Computed values

Formula	Symmetry	Functional	Result
trigonal Co3Ni4Cu3	P3m1, no. 156	DFT (PBEsol)	volume of the unit cell (Z = 1) 106.6 Å³
TiMo3Te8	P-6m2	optB88-vdW	volume of the unit cell 334.3 Å³; number of atoms in the cell 12
orthorhombic Sc2HfN3	Immm, no. 71	DFT (PBEsol)	volume of the unit cell 134.2 Å³; number of formula units Z 2
cubic RuCu7	Fm-3m, no. 225	vdW-DF-cx	volume of the unit cell (Z = 4) 377.4 Å³; volume per atom 11.79 Å³
tetragonal Hf2Cu2GeSiAs2	P-4m2, no. 115	DFT (PBEsol)	volume of the unit cell (8 atoms) 125.7 Å³
Li3Al	I4/mmm	PET-MAD-S 1.6 (machine-learned potential)	volume of the unit cell 135.9 Å³; number of formula units Z 2
triclinic Ag3NiNbO5	P-1, no. 2	r²SCAN+U	volume of the unit cell 267.8 Å³; number of atoms in the cell 20
Li2Hg(HF2)F4	C2/m	r2SCAN meta-GGA	volume of the unit cell (Z = 2) 214.6 Å³
rhombohedral In4AlPSb4	R3m, no. 160	SevenNet-l3i5 (machine-learned potential)	volume of the unit cell (hexagonal axes) 990.2 Å³; number of atoms in the cell 30; volume per atom 33.01 Å³
monoclinic Ti6VS12	C2/m, no. 12	r2SCAN meta-GGA	volume of the unit cell 711.4 Å³; number of atoms in the cell 38
monoclinic LaTc2Ge2	C2/m, no. 12	r2SCAN meta-GGA	volume of the unit cell (Z = 4) 387.2 Å³
CsCl-type BeNi	-	r²SCAN+rVV10	volume of the unit cell 17.23 Å³; number of atoms in the cell 2; volume per atom 8.615 Å³
tetragonal PdAuIn2	P4/mmm, no. 123	DFT (PBEsol)	volume of the unit cell 73.27 Å³; number of atoms in the cell 4
K2AlGaSe4	P1	PET-OMAD-S (machine-learned potential)	volume of the unit cell 698.2 Å³; number of formula units Z 3; volume per atom 29.09 Å³
trigonal SrCd2Sb2	P-3m1, no. 164	AM05	volume of the unit cell (5 atoms) 150.0 Å³
rhombohedral Sr4GeSn	R-3m, no. 166	DFT-LDA	volume of the unit cell (hexagonal axes) 671.4 Å³; number of formula units Z 3
tetragonal LaRhSi	P4/nmm, no. 129	optPBE-vdW	volume of the unit cell (6 atoms) 128.2 Å³
NaCrTiO4	P1	r²SCAN+U	volume of the unit cell (Z = 2) 169.4 Å³
TaRuCoNi	Pmmm	DFT (PBEsol)	volume of the unit cell (Z = 1) 50.63 Å³; volume per atom 12.66 Å³
Li2AuCl3	P-3m1	PBE+D3	volume of the unit cell 109.8 Å³; number of formula units Z 1; volume per atom 18.30 Å³
cubic boron arsenide	F-43m, no. 216	r²SCAN+U+rVV10	volume of the unit cell (Z = 4) 108.9 Å³; volume per atom 13.61 Å³
monoclinic HfTiSe6	Pm, no. 6	r²SCAN+D3(BJ)	volume of the unit cell 180.8 Å³; number of formula units Z 1
hexagonal Cd2ZnS3	P63mc, no. 186	HSE06 hybrid DFT	volume of the unit cell 283.4 Å³; number of formula units Z 2
RbCuZnI6	P2	r²SCAN+rVV10	volume of the unit cell 361.8 Å³; number of formula units Z 1